{"formula": "wurtzite ZnO", "sg": "P63mc", "xc": "r2SCAN+rVV10", "Wad on Pt(111) (r²SCAN+rVV10) [J m⁻²]": 1.75, "interface energy with Pt(111) (r2SCAN+rVV10) [J m⁻²]": 1.66, "wetting ratio Wad/2γ with Pt(111) (r²SCAN+rVV10)": 0.41}